Simulation summary

Q: What does OFR2 give for Pt2Au (I4/mmm)?
A: The volume is 16 Å³/atom.

Task: estimate the r2SCAN+U+rVV10 result for NaTl2MnCl5 (Cmc21).
Answer: volume 26 Å³/atom

Task: estimate the AM05 result for tetragonal Sr-Ca-La-Ir compound Sr2CaLaIr (P4/mmm).
Answer: volume 39 Å³/atom

Task: estimate the HSE result for tetragonal Ba-Ca-Mg-Au compound BaCaMg4Au6 (I4/mmm).
Answer: volume 21 Å³/atom